When Ca2W2N5 in C2/m is calculated with r²SCAN, the ρλ along the worst axis is 799 ×10⁻¹⁶ Ω m².
When Nb2MoGa2(100) surface in P4/mbm (film thickness 13.5 Å) is calculated with MVS, the DOS within ~0.2 eV of EF is 0.567 states/eV per atom.
We ran r2SCAN+rVV10 on AgHg5O6 in P-1 and found that its energy above the ground-state hull is 40 meV/atom, its cohesive energy (E_coh) is 2.36 eV per atom, its density is 10.87 g/cm³ and its formation energy with SOC is -0.364 eV per atom.
We ran r²SCAN on Ta2Nb5Ir in I4/mmm and found that its ρλ along the worst axis is 14.4 ×10⁻¹⁶ Ω m².
We ran r²SCAN on MgCoRhGe in F-43m and found that its elastic tensor component C11 is 219 GPa, its elastic tensor component C12 is 113 GPa and its elastic tensor component C44 is 85.7 GPa.
We ran r2SCAN+rVV10 on C21H12OS2 in P2/c and found that its mh* at 16° from [10−1] is 2.9 m₀, its mh* at 30° from [101] is 5.4 m₀ and its effective mass of holes in the b direction is 12 m₀.
When K3NiO2 in P42/mnm is calculated with r2SCAN + spin-orbit coupling, the orbital contribution to the Ni magnetic moment with spins oriented along the c axis is 0.042 μ_B, the orbital contribution to the O magnetic moment with spins oriented along the c axis is 0.000 μ_B, the Ni orbital magnetic moment (spin quantization axis along a) is 0.059 μ_B and the O orbital magnetic moment (spin quantization axis along a) is 0.004 μ_B.
When a Bi_Ge-P_Ge pair in germanium-I is calculated with r²SCAN, the trap level Et − Ev (2+/0) is 0.10 eV.
When CaZrTi2O7 in P-1 is calculated with r²SCAN, the energy above the ground-state hull is 0.0 meV/atom, the cohesive energy (E_coh) is 6.87 eV per atom and the density is 4.44 g/cm³.
We ran SevenNet-l3i5+D3(BJ) (machine-learned potential) on Ba2HgO2Br2 in C2/m (+2.4% [001] uniaxial strain, lateral dimensions fixed) and found that its elastic strain energy is 2.516 meV/atom and its uniaxial normal stress (compression negative) is 1.210 GPa.
When C10H10Cl4OTi2 in P21/c is calculated with r2SCAN+rVV10, the effective mass of holes in the b direction is 1.1 m₀ and the valence-band hole effective mass at an angle of 2° to a is 36 m₀.
When VCoPt2 in P4/mmm is calculated with r²SCAN, the interband contribution to ε2 at 0.5 eV is 46, the interband contribution to ε2 at 0.75 eV is 32, the interband contribution to ε2 at 1 eV is 26, the interband contribution to ε2 at 1.25 eV is 27, the interband contribution to ε2 at 1.5 eV is 39 and the interband contribution to ε2 at 2 eV is 47.
We ran r2SCAN+rVV10 with HSE06 band edges on MgB7 (010) [Imma] covered by InGaAs2 (100) [P-4m2] [zincblende (110)] and found that its Ev(InGaAs2) - Ev(MgB7) is 0.139 eV and its Ec(InGaAs2) - Ec(MgB7) is -1.46 eV.
We ran r2SCAN with HSE06 band edges on Ca on La's site in La(CO3)F in P-62m (remark: further charges may be stable; The perfect crystal gains by a distortion that a defect or a carrier set off in another calculation, so it is probably unstable at 0 K, and these numbers are for the undistorted form) and found that its no. of unpaired e⁻ (charge 0) is 1 and its no. of unpaired e⁻ (charge -1) is 0.00.
When AgNiIn3 in P3m1 is calculated with r2SCAN+rVV10, the mean atomic volume is 19.5 A^3/atom.
We ran r2SCAN with HSE06 band edges on the Co_Zr defect in t-zirconium(IV) oxide (remark: further charges may be stable) and found that its ZPL of the conduction-band-to-defect transition (initial charge state -1) is 3.21 eV, its dFC (electron capture, initial charge state -1) is 0.99 eV, its mean energy of the phonons coupled to electron capture by a center of charge -1 is 59 meV, its lower bound on the electron–phonon coupling strength (Huang–Rhys S) for electron capture at defect charge -1 is 16.8, its classical activation energy for non-radiative electron capture by a centre of charge -1 is 1.24 eV and its luminescence band maximum for radiative capture of an electron by the defect with charge -1 is 2.22 eV.